Computed values

Formula; Symmetry; Theory; Result
LaNi2Zn5; Immm; r2SCAN; "magnitude of e²qQ/h at the Ni site 3.26 MHz; frequency of the uppermost Ni NQR line 1.71 MHz"
BaCe2MnN4; Cmcm; r2SCAN; "magnitude of e²qQ/h at the Mn site 33.5 MHz; frequency of the uppermost Mn NQR line 9.96 MHz"
C7H11NO3S; Cc; r²SCAN+rVV10; "magnitude of e²qQ/h at the S site 5.84 MHz; frequency of the uppermost S NQR line 3.35 MHz"
BaAu2Zn3; P6/mmm; r2SCAN; "magnitude of e²qQ/h at the Zn site 16.6 MHz; frequency of the uppermost Zn NQR line 4.71 MHz"
NbCuSn; Pnma; r2SCAN; "magnitude of e²qQ/h at the Cu site 16.7 MHz; frequency of the uppermost Cu NQR line 8.70 MHz; electric field gradient (EFG) V_zz at tin nuclei 9.35 ×10²¹ V/m²; EFG asymmetry parameter η at the Sn site 0.47"
Sc2GaAs; Cmcm; r2SCAN; "magnitude of e²qQ/h at the As site 31.0 MHz; frequency of the uppermost As NQR line 15.5 MHz"
Rb3Na3CdI8; R-3m; r²SCAN+rVV10; "magnitude of e²qQ/h at the Na site 0.428 MHz; frequency of the uppermost Na NQR line 0.218 MHz; electric field gradient (EFG) V_zz at cadmium nuclei 0.76 ×10²¹ V/m²; EFG asymmetry parameter η at the Cd site 0.00"
Ba2LaTi2O7; I4/mmm; r²SCAN+U; "magnitude of e²qQ/h at the La site 4.93 MHz; frequency of the uppermost La NQR line 1.03 MHz; electric field gradient (EFG) V_zz at titanium nuclei -1.05 ×10²¹ V/m²; EFG asymmetry parameter η at the Ti site 0.86; magnitude of e²qQ/h at the Ti site 6.29 MHz; frequency of the uppermost Ti NQR line 1.24 MHz"
FrHBrCl; Pm; r²SCAN+rVV10; "magnitude of e²qQ/h at the Cl site 38.1 MHz; frequency of the uppermost Cl NQR line 19.1 MHz"
Sr2Pt8As; Amm2; r2SCAN; "magnitude of e²qQ/h at the As site 42.1 MHz; frequency of the uppermost As NQR line 23.1 MHz"
Ti6VBi2; P-62m; r2SCAN; "magnitude of e²qQ/h at the Bi site 174 MHz; frequency of the uppermost Bi NQR line 29.1 MHz"
KNa2CrF6; P21/c; r²SCAN+U; "magnitude of e²qQ/h at the Na site 2.27 MHz; frequency of the uppermost Na NQR line 1.16 MHz; electric field gradient (EFG) V_zz at chromium nuclei -1.52 ×10²¹ V/m²; EFG asymmetry parameter η at the Cr site 0.34; magnitude of e²qQ/h at the Cr site 5.51 MHz; frequency of the uppermost Cr NQR line 2.81 MHz"
LaNiSb2; P4/nmm; r2SCAN; "magnitude of e²qQ/h at the Ni site 2.73 MHz; frequency of the uppermost Ni NQR line 1.36 MHz"
Ca2NbMoO6; P21/c; r²SCAN+U; "magnitude of e²qQ/h at the Nb site 14.3 MHz; frequency of the uppermost Nb NQR line 2.29 MHz; electric field gradient (EFG) V_zz at molybdenum nuclei -1.06 ×10²¹ V/m²; EFG asymmetry parameter η at the Mo site 0.85; magnitude of e²qQ/h at the Mo site 0.567 MHz; frequency of the uppermost Mo NQR line 0.153 MHz"
herbertsmithite (Cu3Zn(OH)6Cl2); -; r²SCAN+U; "magnitude of e²qQ/h at the Zn site 9.86 MHz; frequency of the uppermost Zn NQR line 2.96 MHz; electric field gradient (EFG) V_zz at oxygen nuclei 8.26 ×10²¹ V/m²; EFG asymmetry parameter η at the O site 0.68; magnitude of e²qQ/h at the O site 5.11 MHz; frequency of the uppermost O NQR line 1.42 MHz"
LaNiAl; Pnma; r2SCAN; "magnitude of e²qQ/h at the Ni site 29.6 MHz; frequency of the uppermost Ni NQR line 14.9 MHz; electric field gradient (EFG) V_zz at aluminum nuclei -1.56 ×10²¹ V/m²; EFG asymmetry parameter η at the Al site 0.56; magnitude of e²qQ/h at the Al site 5.52 MHz; frequency of the uppermost Al NQR line 1.57 MHz"
Cs2PdI2Br4; I4/mmm; r²SCAN+rVV10; "magnitude of e²qQ/h at the I site 1990 MHz; frequency of the uppermost I NQR line 597 MHz; electric field gradient (EFG) V_zz at bromine nuclei 41.1 ×10²¹ V/m²; EFG asymmetry parameter η at the Br site 0.02; magnitude of e²qQ/h at the Br site 307 MHz; frequency of the uppermost Br NQR line 154 MHz"
Sc8SbAs3Te4; R-3m; r2SCAN; "magnitude of e²qQ/h at the As site 3.46 MHz; frequency of the uppermost As NQR line 1.75 MHz"
RuSbTe; Pmn21; r2SCAN; "magnitude of e²qQ/h at the Sb site 387 MHz; frequency of the uppermost Sb NQR line 107 MHz; electric field gradient (EFG) V_zz at tellurium nuclei -12.3 ×10²¹ V/m²; EFG asymmetry parameter η at the Te site 0.01"
Hf3MnAl3Ge2; P-62m; r2SCAN; "magnitude of e²qQ/h at the Al site 10.2 MHz; frequency of the uppermost Al NQR line 3.07 MHz; electric field gradient (EFG) V_zz at germanium nuclei -3.61 ×10²¹ V/m²; EFG asymmetry parameter η at the Ge site 0.00; magnitude of e²qQ/h at the Ge site 17.1 MHz; frequency of the uppermost Ge NQR line 2.85 MHz"
KLiBeF4; P63; r2SCAN; "magnitude of e²qQ/h at the Li site 0.052 MHz; frequency of the uppermost Li NQR line 0.026 MHz; electric field gradient (EFG) V_zz at beryllium nuclei 0.051 ×10²¹ V/m²; EFG asymmetry parameter η at the Be site 0.00; magnitude of e²qQ/h at the Be site 0.065 MHz; frequency of the uppermost Be NQR line 0.032 MHz"
NaYbGeO4; Pnma; r2SCAN; "magnitude of e²qQ/h at the Ge site 27.5 MHz; frequency of the uppermost Ge NQR line 4.24 MHz"
LaCoSn2Bi; P4/mmm; r²SCAN+rVV10; "magnitude of e²qQ/h at the Co site 82.0 MHz; frequency of the uppermost Co NQR line 17.6 MHz; electric field gradient (EFG) V_zz at tin nuclei -45.1 ×10²¹ V/m²; EFG asymmetry parameter η at the Sn site 0.55; electric field gradient (EFG) V_zz at bismuth nuclei 42.9 ×10²¹ V/m²; EFG asymmetry parameter η at the Bi site 0.00"
NiCoSb2S2; P21; r2SCAN; "magnitude of e²qQ/h at the Co site 14.1 MHz; frequency of the uppermost Co NQR line 2.94 MHz"
ZrTiGa; P63/mmc; r2SCAN; "magnitude of e²qQ/h at the Ti site 28.6 MHz; frequency of the uppermost Ti NQR line 6.12 MHz; electric field gradient (EFG) V_zz at gallium nuclei 3.93 ×10²¹ V/m²; EFG asymmetry parameter η at the Ga site 0.00; magnitude of e²qQ/h at the Ga site 16.3 MHz; frequency of the uppermost Ga NQR line 8.13 MHz"
HfCoRhPt; Pmmm; r2SCAN; "magnitude of e²qQ/h at the Co site 36.7 MHz; frequency of the uppermost Co NQR line 7.80 MHz; electric field gradient (EFG) V_zz at rhodium nuclei -6.16 ×10²¹ V/m²; EFG asymmetry parameter η at the Rh site 0.82"
Ca2NiPt3As4; P-4m2; r2SCAN; "magnitude of e²qQ/h at the Ni site 1.43 MHz; frequency of the uppermost Ni NQR line 0.713 MHz"
Zr3NiCuAuAl3; P-6; r2SCAN; "magnitude of e²qQ/h at the Ni site 9.93 MHz; frequency of the uppermost Ni NQR line 4.97 MHz; electric field gradient (EFG) V_zz at copper nuclei -3.97 ×10²¹ V/m²; EFG asymmetry parameter η at the Cu site 0.00; magnitude of e²qQ/h at the Cu site 21.1 MHz; frequency of the uppermost Cu NQR line 10.6 MHz"
InNbSeS; P3m1; r2SCAN; "magnitude of e²qQ/h at the Nb site 37.4 MHz; frequency of the uppermost Nb NQR line 6.23 MHz; electric field gradient (EFG) V_zz at selenium nuclei 1.19 ×10²¹ V/m²; EFG asymmetry parameter η at the Se site 0.00; electric field gradient (EFG) V_zz at sulfur nuclei 1.42 ×10²¹ V/m²; EFG asymmetry parameter η at the S site 0.00"
Sr3Co(CN)3; P63/m; r2SCAN; "magnitude of e²qQ/h at the N site 1.73 MHz; frequency of the uppermost N NQR line 1.70 MHz"
LaGa3(BO3)4; R32; r2SCAN; "magnitude of e²qQ/h at the Ga site 4.68 MHz; frequency of the uppermost Ga NQR line 2.57 MHz"
Sr2Pt4Zn3Ga; P-4m2; r2SCAN; "magnitude of e²qQ/h at the Ga site 0.890 MHz; frequency of the uppermost Ga NQR line 0.445 MHz"